DFT results

| crystal | space group | theory | result |
|---|---|---|---|
| BaNpO$_{5}$Rb$_{2}$ | #71 | r²SCAN shifted to the HSE06 gap | refractive index n$_{a}$ at 589 nm 1.86; refractive index n$_{b}$ at 589 nm 1.91; refractive index along the c axis at 589 nm 1.86 |
| AlS$_{3}$Te | #14 | r²SCAN+rVV10 shifted to the HSE06 gap | n(589 nm) at 51° from the a axis 1.32; refractive index n$_{b}$ at 589 nm 2.93; 589 nm refractive index for polarization 25° off the c-axis 2.94 |
| C$_{19}$H$_{16}$O$_{2}$ | #2 | r²SCAN+rVV10 shifted to the HSE06 gap | n(589 nm) at 10° from the a axis 1.69; 589 nm refractive index for polarization 46° off the c-axis 1.88; refractive index for 589 nm light polarised at an angle of 33° to the b-axis 1.98 |
| CoLi$_{2}$O$_{4}$Sn | #10 | r²SCAN+U shifted to the HSE06 gap | index of refraction for 589 nm light polarized perpendicular to the bc-plane 1.88; refractive index along the c axis at 589 nm 1.95; refractive index n$_{b}$ at 589 nm 1.96 |
| LiSeH·H$_{2}$O | #12 | r²SCAN+rVV10 shifted to the HSE06 gap | refractive index n$_{b}$ at 589 nm 1.79; n(589 nm) at 5° from the a axis 1.80; principal refractive index at 589 nm (axis nearly normal to the ab plane) 1.92 |
| CsGaUBr6 | P-31c | r²SCAN+U shifted to the HSE06 gap | n$_{⊥c}$ (λ = 589 nm) 1.85; refractive index along the c axis at 589 nm 1.77 |
| CuHgO$_{6}$Se$_{2}$ | #14 | r²SCAN shifted to the HSE06 gap | refractive index n$_{b}$ at 589 nm 1.89; n(589 nm) at 9° from the a axis 1.98; principal refractive index at 589 nm (axis nearly normal to the ab plane) 2.00 |